Computed values

compound & space group & theory & result \\
\hline
Zn5OF4 & I41/amd & r2SCAN & volume of the unit cell (Z = 4) 754.8 Å³; volume per atom 18.87 Å³ \\
C24H28B2N4Ni & P-1 & r2SCAN+rVV10 & volume of the unit cell 529.2 Å³; number of atoms in the cell 59 \\
Co2MnSiO6 & P21/c & r2SCAN+U & volume of the unit cell 406.4 Å³; number of formula units Z 4 \\
Zn2SO & P4/mmm & PET-OMAD-S (machine-learned potential) & volume of the unit cell 51.64 Å³; number of formula units Z 1 \\
Cr8B & I4/mmm & r2SCAN & volume of the unit cell 227.0 Å³; number of atoms in the cell 18; volume per atom 12.61 Å³ \\
cubic perovskite SrFeO3 & Pm-3m & LDA+U & volume of the unit cell (5 atoms) 54.50 Å³ \\
ScGaO3 & Cm & PBE & volume of the unit cell 243.2 Å³; number of atoms in the cell 20; volume per atom 12.16 Å³ \\
TaNb4VC3 & Cm & r2SCAN & volume of the unit cell (Z = 2) 243.6 Å³; volume per atom 13.54 Å³ \\
SrPBr & I4mm & PBEsol & volume of the unit cell (Z = 2) 181.4 Å³ \\
SnZr3SSe7 & P3m1 & rVV10 & volume of the unit cell 311.6 Å³; number of formula units Z 1; volume per atom 25.97 Å³ \\
SrSnF6 & Fm-3m & HSE06 & volume of the unit cell (Z = 4) 674.0 Å³ \\
Rb2AuCd & R3m & vdW-DF3-opt2 & volume of the unit cell (hexagonal axes) 537.0 Å³; number of atoms in the cell 12 \\
K4IBrCl2F4 & Amm2 & r2SCAN & volume of the unit cell (24 atoms) 576.8 Å³; volume per atom 24.03 Å³ \\
Co2Si-type Ni2Ge & - & PBE & volume of the unit cell (Z = 4) 144.0 Å³; volume per atom 12.00 Å³ \\
Tl3NbSe4 & I-43m & r2SCAN+rVV10 & volume of the unit cell 485.3 Å³; number of formula units Z 2 \\
cubic PbTiO3 & - & r2SCAN & volume of the unit cell 60.92 Å³; number of atoms in the cell 5 \\
BaGaGe5 & C2 & PBEsol & volume of the unit cell 342.6 Å³; number of atoms in the cell 14 \\
PtRhTe2 & Amm2 & r2SCAN & volume of the unit cell (8 atoms) 183.2 Å³ \\
HgMg3STe3 & Amm2 & MACE-MPA-0 (machine-learned potential) & volume of the unit cell (16 atoms) 522.1 Å³; volume per atom 32.63 Å³ \\
TaV5C4 & C2/m & r2SCAN & volume of the unit cell 216.2 Å³; number of formula units Z 2; volume per atom 10.81 Å³ \\
GaAsO4 & C2221 & HSE06 & volume of the unit cell (24 atoms) 380.3 Å³ \\
CdSnSb2 & R3m & PBE & volume of the unit cell (hexagonal axes, 12 atoms) 435.9 Å³ \\
Na2Al2Si3O10·2H2O & Fdd2 & r2SCAN & volume of the unit cell 2236 Å³; number of formula units Z 8 \\
MgCdZn2TeSe3 & Cm & LDA & volume of the unit cell 409.1 Å³; number of formula units Z 2 \\